DFT results

| Formula | Symmetry | Method | Result |
|---|---|---|---|
| ZrAu4Ga2 | R-3m | r2SCAN | maximum ρλ over the transport axes 16.0 ×10⁻¹⁶ Ω m² |
| TiLa3Sb5 | P63/mcm | r2SCAN+rVV10 | maximum ρλ over the transport axes 55.7 ×10⁻¹⁶ Ω m² |
| Cu2MgBaSi2 | P-3m1 | r2SCAN | maximum ρλ over the transport axes 19.9 ×10⁻¹⁶ Ω m² |
| Cu4ZrMg3 | R-3m | r2SCAN | maximum ρλ over the transport axes 18.1 ×10⁻¹⁶ Ω m² |
| AgPtB | R-3m | r2SCAN | maximum ρλ over the transport axes 46.7 ×10⁻¹⁶ Ω m² |
| Pt3Ni | I4/mmm | r2SCAN | maximum ρλ over the transport axes 7.70 ×10⁻¹⁶ Ω m²; current spin polarisation P -10 % |
| Sn4Cu4Sr3 | Immm | r2SCAN | maximum ρλ over the transport axes 34.1 ×10⁻¹⁶ Ω m² |
| Zr2CoIr2CuAl2 | P-4m2 | r2SCAN | maximum ρλ over the transport axes 15.5 ×10⁻¹⁶ Ω m² |
| PtNi2Ge | P4/mmm | r2SCAN | maximum ρλ over the transport axes 23.8 ×10⁻¹⁶ Ω m² |
| Rb7Au5H2 | Immm | r2SCAN | maximum ρλ over the transport axes 158 ×10⁻¹⁶ Ω m² |
| CuNi3Ca2As4 | P-4m2 | r2SCAN | maximum ρλ over the transport axes 28.4 ×10⁻¹⁶ Ω m² |
| In6Ni6Ca | Immm | r2SCAN | maximum ρλ over the transport axes 25.5 ×10⁻¹⁶ Ω m²; current spin polarisation P 2 % |
| AgMnBaAs2 | I-4m2 | r2SCAN | maximum ρλ over the transport axes 49.2 ×10⁻¹⁶ Ω m²; current spin polarisation P 100 % |
| AlZrHf | P63/mmc | r2SCAN | maximum ρλ over the transport axes 14.9 ×10⁻¹⁶ Ω m² |
| Au5Rh2Ba12 | C2/m | r2SCAN | maximum ρλ over the transport axes 57.7 ×10⁻¹⁶ Ω m² |
| Y4Sc3Pd2 | C2/m | r2SCAN | maximum ρλ over the transport axes 57.2 ×10⁻¹⁶ Ω m² |